With r2SCAN+rVV10, we obtain for C₁₄H₂₈CuN₂O₁₂S₂ (P-1) a band gap pressure coefficient of -105 meV/GPa, a theoretical volume deformation potential of the band gap aV of 1.85 eV, a theoretical hydrostatic deformation potential of the lowest direct gap (dE/d ln V) of 1.85 eV and a bulk modulus −V(∂P/∂V) of 17.6 GPa.